RuAsTe (P21/c), at 600 K / DFT-r2SCAN / lattice thermal conductivity (a): 10 W/(m K) / lattice thermal conductivity (b): 11 W/(m K) / lattice thermal conductivity (c): 12 W/(m K)
Cs₂Y₂PaSe₆ (#12), evaluated at temperature T = 600 K / r2SCAN+rVV10 / lattice thermal conductivity: 0.77 W/(m K) / isotopically pure lattice thermal conductivity: 0.77 W/(m K) / lattice thermal conductivity in 100 nm grains: 0.66 W/(m K) / lattice thermal diffusivity: 0.65 mm²/s / isochoric heat capacity: 1.18 MJ/(m³ K) / heat capacity weighted anharmonic linewidth percent of frequency: 3.9
Al₂Si₄O₁₀(O₂) (#2), evaluated at temperature T = 300 K / r2SCAN+rVV10 / lattice thermal conductivity: 20 W/(m K) / isotopically pure lattice thermal conductivity: 20 W/(m K) / lattice thermal conductivity in 100 nm grains: 13 W/(m K) / lattice thermal diffusivity: 9.4 mm²/s / isochoric heat capacity: 2.09 MJ/(m³ K) / heat capacity weighted anharmonic linewidth percent of frequency: 0.99
RbCaAs (#129), evaluated at temperature T = 300 K / r2SCAN+rVV10 / lattice thermal conductivity: 1.8 W/(m K) / isotopically pure lattice thermal conductivity: 1.9 W/(m K) / lattice thermal conductivity in 100 nm grains: 1.5 W/(m K) / lattice thermal diffusivity: 1.6 mm²/s / isochoric heat capacity: 1.16 MJ/(m³ K) / heat capacity weighted anharmonic linewidth percent of frequency: 2.9
MnInAlS4 (I-4), at 300 K / DFT-r2SCAN / lattice thermal conductivity: 7.8 W/(m K) / isotopically pure lattice thermal conductivity: 7.8 W/(m K) / lattice thermal conductivity in 100 nm grains: 3.6 W/(m K) / lattice thermal diffusivity: 4.9 mm²/s / isochoric heat capacity: 1.58 MJ/(m³ K) / heat capacity weighted anharmonic linewidth percent of frequency: 0.95
orthorhombic ferrous disulfide, evaluated at temperature T = 600 K / DFT-r2SCAN / lattice thermal conductivity (a): 22 W/(m K) / lattice thermal conductivity (b): 24 W/(m K) / lattice thermal conductivity (c): 34 W/(m K)
PdVF₆ (#2), evaluated at temperature T = 600 K / r2SCAN+U / lattice thermal conductivity: 2.6 W/(m K) / isotopically pure lattice thermal conductivity: 2.6 W/(m K) / lattice thermal conductivity in 100 nm grains: 2.2 W/(m K) / lattice thermal diffusivity: 0.84 mm²/s / isochoric heat capacity: 3.05 MJ/(m³ K) / heat capacity weighted anharmonic linewidth percent of frequency: 7.5
PdTiO₄ (#65), evaluated at temperature T = 300 K / DFT-r2SCAN / lattice thermal conductivity (a): 13 W/(m K) / lattice thermal conductivity (b): 13 W/(m K) / lattice thermal conductivity (c): 30 W/(m K)
AgMnIn4S8 (R3m), at 600 K / DFT-r2SCAN (remark: metallic, and in good metals electrons carry most of the heat; the lattice part leaves out scattering by electrons, so may be too high) / lattice thermal conductivity: 1.2 W/(m K) / isotopically pure lattice thermal conductivity: 1.2 W/(m K) / lattice thermal conductivity in 100 nm grains: 0.90 W/(m K) / lattice thermal diffusivity: 0.64 mm²/s / isochoric heat capacity: 1.83 MJ/(m³ K) / heat capacity weighted anharmonic linewidth percent of frequency: 7.6
Ba₂ZnN₂ (#139), evaluated at temperature T = 300 K / DFT-r2SCAN / lattice thermal conductivity (a): 2.6 W/(m K) / lattice thermal conductivity (b): 2.6 W/(m K) / lattice thermal conductivity (c): 3.2 W/(m K)
Li₄FeSbO₆ (#5), evaluated at temperature T = 300 K / r2SCAN+U / lattice thermal conductivity: 2.8 W/(m K) / isotopically pure lattice thermal conductivity: 2.8 W/(m K) / lattice thermal conductivity in 100 nm grains: 2.2 W/(m K) / lattice thermal diffusivity: 0.82 mm²/s / isochoric heat capacity: 3.39 MJ/(m³ K) / heat capacity weighted anharmonic linewidth percent of frequency: 7.6
W2N (P63/mmc), at 600 K / DFT-r2SCAN (remark: metallic, and in good metals electrons carry most of the heat; by r2SCAN, their part is 33 W/(m K) at 300 K; the lattice part leaves out scattering by electrons, so may be too high) / lattice thermal conductivity: 57 W/(m K) / isotopically pure lattice thermal conductivity: 64 W/(m K) / lattice thermal conductivity in 100 nm grains: 33 W/(m K) / lattice thermal diffusivity: 17 mm²/s / isochoric heat capacity: 3.25 MJ/(m³ K) / heat capacity weighted anharmonic linewidth percent of frequency: 0.43
Bi₃InSe₆ (#160), evaluated at temperature T = 300 K / r2SCAN+rVV10 / lattice thermal conductivity: 1.0 W/(m K) / isotopically pure lattice thermal conductivity: 1.0 W/(m K) / lattice thermal conductivity in 100 nm grains: 0.81 W/(m K) / lattice thermal diffusivity: 0.69 mm²/s / isochoric heat capacity: 1.44 MJ/(m³ K) / heat capacity weighted anharmonic linewidth percent of frequency: 5.4
BaSrMn₂O₅ (#123), evaluated at temperature T = 600 K / r2SCAN+U / lattice thermal conductivity (a): 4.8 W/(m K) / lattice thermal conductivity (b): 4.8 W/(m K) / lattice thermal conductivity (c): 2.8 W/(m K)
HfV₂O₆ (#12), evaluated at temperature T = 300 K / r2SCAN+U / lattice thermal conductivity (a): 5.4 W/(m K) / lattice thermal conductivity (b): 8.9 W/(m K) / lattice thermal conductivity (c): 7.2 W/(m K)
Cu₂InGaTe₄ (#121), evaluated at temperature T = 300 K / r2SCAN+rVV10 / lattice thermal conductivity (a): 10 W/(m K) / lattice thermal conductivity (b): 10 W/(m K) / lattice thermal conductivity (c): 8.2 W/(m K)
zinc-blende boron nitride, evaluated at temperature T = 600 K / DFT-r2SCAN / lattice thermal conductivity: 430 W/(m K) / isotopically pure lattice thermal conductivity: 650 W/(m K) / lattice thermal conductivity in 100 nm grains: 230 W/(m K) / lattice thermal diffusivity: 86 mm²/s / isochoric heat capacity: 4.98 MJ/(m³ K) / heat capacity weighted anharmonic linewidth percent of frequency: 0.14
Cs₂Ag₂ZrTe₄ (#21), evaluated at temperature T = 300 K / r2SCAN+rVV10 / lattice thermal conductivity: 0.68 W/(m K) / isotopically pure lattice thermal conductivity: 0.68 W/(m K) / lattice thermal conductivity in 100 nm grains: 0.52 W/(m K) / lattice thermal diffusivity: 0.60 mm²/s / isochoric heat capacity: 1.12 MJ/(m³ K) / heat capacity weighted anharmonic linewidth percent of frequency: 2.9
Sr₂MnSbO₆ (#87), evaluated at temperature T = 600 K / r2SCAN+U / lattice thermal conductivity: 2.4 W/(m K) / isotopically pure lattice thermal conductivity: 2.4 W/(m K) / lattice thermal conductivity in 100 nm grains: 2.1 W/(m K) / lattice thermal diffusivity: 0.77 mm²/s / isochoric heat capacity: 3.11 MJ/(m³ K) / heat capacity weighted anharmonic linewidth percent of frequency: 6.6
NiFeS4 (P21/c), at 600 K / DFT-r2SCAN / lattice thermal conductivity (a): 8.0 W/(m K) / lattice thermal conductivity (b): 8.4 W/(m K) / lattice thermal conductivity (c): 8.4 W/(m K)
SmCrS₃ (#62), evaluated at temperature T = 300 K / DFT-r2SCAN / lattice thermal conductivity: 4.4 W/(m K) / isotopically pure lattice thermal conductivity: 4.5 W/(m K) / lattice thermal conductivity in 100 nm grains: 3.1 W/(m K) / lattice thermal diffusivity: 2.2 mm²/s / isochoric heat capacity: 1.99 MJ/(m³ K) / heat capacity weighted anharmonic linewidth percent of frequency: 1.2
CsNp(PO₄)₂ (#147), evaluated at temperature T = 300 K / DFT-r2SCAN / lattice thermal conductivity (c): 0.60 W/(m K)
dicalcium nitride hydride (Ca₂NH) (#227), evaluated at temperature T = 300 K / DFT-r2SCAN / lattice thermal conductivity: 9.2 W/(m K) / isotopically pure lattice thermal conductivity: 9.4 W/(m K) / lattice thermal conductivity in 100 nm grains: 5.3 W/(m K) / lattice thermal diffusivity: 4.7 mm²/s / isochoric heat capacity: 1.97 MJ/(m³ K) / heat capacity weighted anharmonic linewidth percent of frequency: 2.0
BaCaFe₄O₈ (#162), evaluated at temperature T = 300 K / r2SCAN+U / lattice thermal conductivity: 2.6 W/(m K) / isotopically pure lattice thermal conductivity: 2.6 W/(m K) / lattice thermal conductivity in 100 nm grains: 2.1 W/(m K) / lattice thermal diffusivity: 1.1 mm²/s / isochoric heat capacity: 2.33 MJ/(m³ K) / heat capacity weighted anharmonic linewidth percent of frequency: 3.7
TiSnS3 (Pnma), at 300 K / r2SCAN+rVV10 / lattice thermal conductivity (b): 2.8 W/(m K)
K₃Cr₁₁S₁₈ (#12), evaluated at temperature T = 600 K / DFT-r2SCAN / lattice thermal conductivity (a): 1.5 W/(m K) / lattice thermal conductivity (b): 4.0 W/(m K) / lattice thermal conductivity (c): 1.2 W/(m K)
zinc hydroxide fluoride (Zn(OH)F) (#62), evaluated at temperature T = 300 K / DFT-r2SCAN / lattice thermal conductivity: 4.1 W/(m K) / isotopically pure lattice thermal conductivity: 4.1 W/(m K) / lattice thermal conductivity in 100 nm grains: 3.2 W/(m K) / lattice thermal diffusivity: 1.3 mm²/s / isochoric heat capacity: 3.11 MJ/(m³ K)
AlCrSnO₆ (#102), evaluated at temperature T = 300 K / r2SCAN+U / lattice thermal conductivity (a): 9.7 W/(m K) / lattice thermal conductivity (b): 9.7 W/(m K) / lattice thermal conductivity (c): 11 W/(m K)
La₃Cu₃Bi₄ (#220), evaluated at temperature T = 300 K / r2SCAN+rVV10 / lattice thermal conductivity: 2.5 W/(m K) / isotopically pure lattice thermal conductivity: 2.7 W/(m K) / lattice thermal conductivity in 100 nm grains: 1.9 W/(m K) / lattice thermal diffusivity: 1.6 mm²/s / isochoric heat capacity: 1.61 MJ/(m³ K) / heat capacity weighted anharmonic linewidth percent of frequency: 0.98
SnB4O7 (Pmn21), at 600 K / DFT-r2SCAN / lattice thermal conductivity (a): 2.7 W/(m K) / lattice thermal conductivity (b): 4.7 W/(m K) / lattice thermal conductivity (c): 4.5 W/(m K)
stannite Cu2ZnSiTe4 (I-42m), at 600 K / r2SCAN+rVV10 / lattice thermal conductivity (a): 4.3 W/(m K) / lattice thermal conductivity (b): 4.3 W/(m K) / lattice thermal conductivity (c): 3.5 W/(m K)
Ca₂AlTiSi₂O₉F (#1), evaluated at temperature T = 600 K / DFT-r2SCAN / lattice thermal conductivity (a): 2.7 W/(m K) / lattice thermal conductivity (b): 2.5 W/(m K) / lattice thermal conductivity (c): 1.9 W/(m K)